Calculated properties

## BiGaO3 in #99
r²SCAN results
P_s: 152 μC/cm2
switching energy barrier ΔE (upper limit): 184 meV per atom
polar double-well depth (upper bound): 184 meV per atom
intrinsic coercive field E_c (upper bound): 32.4 MV/cm
total-energy difference E(nonpolar reference) − E(polar): 184 meV per atom

## Sr6Y2Al4O15 in #5
r²SCAN results
P_s: 2.7 μC/cm2
switching energy barrier ΔE (upper limit): 20.6 meV per atom
polar double-well depth (upper bound): 20.6 meV per atom
intrinsic coercive field E_c (upper bound): 132 MV/cm
total-energy difference E(nonpolar reference) − E(polar): 20.6 meV per atom

## Ba3SnO4 in #31
r²SCAN results
P_s: 27.4 μC/cm2
switching energy barrier ΔE (upper limit): 71.4 meV per atom
polar double-well depth (upper bound): 71.4 meV per atom
intrinsic coercive field E_c (upper bound): 33.8 MV/cm
total-energy difference E(nonpolar reference) − E(polar): 71.4 meV per atom

## SiO2 in Cm
r²SCAN results
P_s: 0.0 μC/cm2
switching energy barrier ΔE (upper limit): 0.0 meV per atom
polar double-well depth (upper bound): 0.0 meV per atom
total-energy difference E(nonpolar reference) − E(polar): 0.0 meV per atom

## Li2ZrTeO6 in #146
r²SCAN results
P_s: 32.1 μC/cm2
switching energy barrier ΔE (upper limit): 5.2 meV per atom
polar double-well depth (upper bound): 2.5 meV per atom
intrinsic coercive field E_c (upper bound): 8.5 MV/cm
total-energy difference E(nonpolar reference) − E(polar): 2.5 meV per atom